DFT results

formula, space group, case, theory, remark, result
orthorhombic Ca4 Cu5 O10, #67, -, r2SCAN shifted to the HSE06 gap, -, theoretical absorption onset relative to the band gap 0.06 eV; direct absorption onset at α = 10 μm⁻¹ 1.92 eV; coefficient of direct absorption for 589 nm light 14 per μm; ideal solar conversion efficiency of a 0.5 micron thick PV cell without phonon-assisted absorption 24.1 %
trigonal Hg3 S5 Se3 Zn5, #156, -, GGA-PBEsol, -, single-crystal elastic constant C44 18.78 GPa; ν_VRH 0.345; polycrystalline P-wave velocity 3.914 km/s; transverse acoustic velocity v_T in polycrystalline form 1.905 km/s; θ_D^el 225.7 K
Li2Cr2TiS6, C2/m, -, r²SCAN, -, modulus of the chromium nuclear quadrupole coupling e²Qq/h 3.98 MHz; highest NQR transition frequency for Cr 2.09 MHz; electric field gradient V_zz at Ti -1.17 ×10²¹ V/m²; η_Q(Ti) 0.19; modulus of the titanium nuclear quadrupole coupling e²Qq/h 7.01 MHz; highest NQR transition frequency for Ti 1.50 MHz
monoclinic Ca2 Cl8 Sr1 V1, #10, -, r2SCAN+U+rVV10 shifted to the HSE06 gap, -, refractive index nearly perpendicular to (100) at a wavelength of 589 nm 1.71; n at 589 nm along the indicatrix axis 3° from the crystallographic c axis 1.71; refractive index along the b axis at 589 nm 1.73
trigonal N10 Pb2 Zr11, #164, -, r²SCAN, -, average volume per atom 14.2 A^3/atom
tetragonal O8 Sc1 Si2 Ta1, #119, at a temperature of 600 K, r²SCAN, -, median MFP of heat-carrying phonons 22 nm; median group velocity of heat-carrying phonons 3.9 km/s; median relaxation time τ of the heat carriers 4.8 ps
Ra3CaPb2O6, P-3m1, -, r²SCAN, -, E(VB) − E(VB−1) 0.12 eV
crystalline HfTa on amorphous HfSiO4 with 7 O/nm² between them, -, -, r²SCAN, a learned potential made the glass; this method failed its lab check, "Φ_m,eff 4.023 eV"
monoclinic C11H11NO5Zn, #4, -, r2SCAN+rVV10, -, E_f -0.44 eV atom⁻¹
Ca3IrC4, C2/m, -, r²SCAN, -, bandwidth of hyperbolic dispersion 0.61 eV; mean imaginary dielectric constant ε₂ due to interband transitions at wavelengths of 800 to 2500 nm 4.0
Ta3Co on a silica substrate, -, -, r2SCAN with HSE06 band edges, a learned potential made the glass; doubtful, p-type barrier height 5.328 eV
TiSi2C3, P63mc, +3% uniaxial strain along [0001], SOGGA11, -, theoretical smallest direct gap 1.490 eV
Ta2Nb, P-3m1, -, r²SCAN, -, modulus of the niobium nuclear quadrupole coupling e²Qq/h 8.70 MHz; highest NQR transition frequency for Nb 1.45 MHz
monoclinic C14H12CdN6O2S2, #14, -, HSE, -, theoretical minimum direct energy gap 3.51 eV; theoretical SOC-corrected band gap 3.40 eV
monoclinic K1 La1 O6 Ti2, #12, -, CAM-B3LYP+SOC, -, theoretical smallest direct gap 8.240 eV
wurtzite CoO, P63mc, -, GW (G0W0@r2SCAN), -, theoretical minimum direct energy gap 1.05 eV; theoretical SOC-corrected band gap 1.04 eV; quasiparticle weight at the valence band maximum 0.64; quasiparticle residue at the bottom of the conduction band 0.78